DFT results

crystal	symmetry	system	theory	remark	result
Sr2Mg3Cu2	C2/m	-	r²SCAN	-	real part of the dielectric function at 633 nm -12; imaginary part of the dielectric function at 633 nm 11
Hg2Cd2ZnTe5	I-4m2	(100) surface	r2SCAN+rVV10	-	surface energy per unit area 0.3 J/m²
yttrium orthoaluminate perovskite	-	Y_Al center	r2SCAN with HSE06 band edges	further charges may be stable	transition level ε(+/0) measured from the VBM 0.90 eV; transition level ε(+/0) measured down from the CBM 6.46 eV; transition level ε(0/−) measured from the VBM 6.67 eV; transition level ε(0/−) measured down from the CBM 0.69 eV; transition level ε(−/2−) measured from the VBM 6.92 eV; transition level ε(−/2−) measured down from the CBM 0.44 eV
Zn4B6O13	I-43m	Mn on Zn's site, in the growth that favours it most	r2SCAN with HSE06 band edges	-	formation energy at the VBM for charge state +3 -1.98 eV; formation energy at the VBM for charge state +2 -2.28 eV; formation energy at the VBM for charge state +1 -1.72 eV
In3GaAs4	I4/mmm	at 1 GPa	r²SCAN	-	unit-cell parameter a 5.592 Å; unit-cell parameter c 11.15 Å; density ρ 6.802 g/cm³; avg. NN distance r_NN 2.733 Å; d_min(Ga–first shell) 2.640 Å; distance from Ga to its farthest first-shell neighbor 2.796 Å
Li4CrVO6	C2	-	r2SCAN+U shifted to the HSE06 gap	-	theoretical optical absorption onset relative to E_g 0.06 eV; direct absorption edge (α = 10 μm⁻¹) 2.64 eV; optical absorption coefficient for vertical transitions at a wavelength of 589 nm 0.00 per μm; maximum theoretical PV efficiency for a 0.5-micrometer-thick absorber (direct absorption only) 10.3 %
scandium(III) oxide	R-3c	-	a search for hops corrected in HSE06 (with a learned potential, which alone relaxed some or all structures)	-	E_m(V_O) for 3D percolation (HSE06) 1.00 eV
non-crystalline Ge37Te8Se55 (at.%)	-	-	r2SCAN with HSE06's shift	a learned potential made the glass; this method failed a lab check: Tauc gap, between like materials	theoretical band gap energy by the Tauc method 1.060 eV
Sr6In2O	Fm-3m	-	r²SCAN	-	B 27.4 GPa
Fe4Sb3	C2/m	-	r²SCAN	-	formation energy 0.1 eV per atom
Ca2P2S6	C2/m	-	r2SCAN+rVV10 shifted to the HSE06 gap	-	static index of refraction (electronic only) 2.17; high-frequency relative permittivity 4.71; index of refraction n for 589 nm light 2.25; birefringence Δn at long wavelengths 0.169; Δn at 589 nm 0.189; reciprocal dispersive power 20
CuCoSiS4	Imma	-	r²SCAN	-	energy offset between the first and second valence bands 0.00 eV